Calculated properties

At the r2SCAN level, In3Ti2N5 (space group P3) shows a cell volume V of 1094 Å³ and a number of atoms in the cell of 80.
According to r²SCAN+rVV10, CsTl2Sb (space group Cmcm) has a cell volume V (16 atoms) of 592.6 Å³.
According to r²SCAN+D3, α-iron tetraphosphide has a cell volume V of 424.5 Å³ and a number of formula units Z of 6.
According to r²SCAN+rVV10, Ba3InN (space group P-1) has a cell volume V (10 atoms) of 378.7 Å³ and a volume per atom of 37.87 Å³.
According to SevenNet-l3i5 (machine-learned potential), Y2ZnAl (space group Immm) has a cell volume V of 187.2 Å³, a number of formula units Z of 2 and a volume per atom of 23.40 Å³.
According to HSE06, RbNa(BF4)2 (space group R32) has a cell volume V (hexagonal axes) of 537.8 Å³ and a number of formula units Z of 3.
At the SevenNet-l3i5 (machine-learned potential) level, NpZn3 (space group Pm-3m) (remark: not the ground state) shows a cell volume V of 77.23 Å³, a number of atoms in the cell of 4 and a volume per atom of 19.31 Å³.
According to optPBE-vdW, Sr2CuZn (space group R3m) has a cell volume V (hexagonal axes, 12 atoms) of 396.3 Å³.
According to r2SCAN, Fe3Rh2 (space group I4/mmm) has a cell volume V (Z = 2) of 130.8 Å³.
According to PBEsol, WIr5 (space group Cmmm) has a cell volume V of 171.7 Å³, a number of formula units Z of 2 and a volume per atom of 14.30 Å³.
According to rVV10, ordered NbOI0.5Br1.5 (space group P1) has a cell volume V of 194.5 Å³ and a number of atoms in the cell of 8.
At the r²SCAN+U level, Mg17CoO18 (space group P-3m1) shows a cell volume V (Z = 1) of 335.2 Å³ and a volume per atom of 9.310 Å³.
At the r2SCAN level, TiWRhAl3 (space group Amm2) shows a cell volume V of 177.9 Å³ and a number of atoms in the cell of 12.
According to r2SCAN, Mg2AsH (space group P4/mmm) has a cell volume V (4 atoms) of 64.40 Å³.
According to SCAN+rVV10, Ra2Sn (space group Fm-3m) has a cell volume V (Z = 4) of 621.6 Å³.
According to PBE, rutile tungsten dioxide has a cell volume V (Z = 2) of 67.72 Å³ and a volume per atom of 11.29 Å³.
At the r2SCAN level, Ta4Ti2SnPb (space group C2) shows a cell volume V (Z = 4) of 596.2 Å³.
According to HSE06, BaPoO3 (space group Imma) has a cell volume V of 336.6 Å³, a number of atoms in the cell of 20 and a volume per atom of 16.83 Å³.
At the PBEsol level, HfPtSi (space group F-43m) shows a cell volume V of 221.4 Å³ and a number of atoms in the cell of 12.
According to PBE, InGaN2 (space group P-4m2) has a cell volume V of 55.81 Å³, a number of formula units Z of 1 and a volume per atom of 13.95 Å³.
At the r2SCAN level, YSc4Mg (space group P4/mmm) shows a cell volume V (Z = 1) of 155.3 Å³ and a volume per atom of 25.89 Å³.
According to r2SCAN, ordered Mg0.5Zn4.5InTe6 (space group R3m) has a cell volume V (hexagonal axes, 72 atoms) of 2131 Å³.
At the PET-MAD-S 1.6 (machine-learned potential) level, Zn6Se5Te (space group P-3m1) shows a cell volume V of 234.3 Å³, a number of formula units Z of 1 and a volume per atom of 19.53 Å³.
According to r2SCAN, MgIrGe (space group Pnma) has a cell volume V of 195.8 Å³ and a number of atoms in the cell of 12.